Computed values

* Ba2MgH6 (space group P-3m1), start: HSE06: G0W0 from HSE06 least direct gap by G0W0 from HSE06 5.20 eV, excess of the least direct gap over the band gap by G0W0 from HSE06 0.09 eV
* KBa2GaSe4 (space group I-42m), start: HSE06: G0W0 from HSE06 least direct gap by G0W0 from HSE06 3.68 eV, excess of the least direct gap over the band gap by G0W0 from HSE06 0.00 eV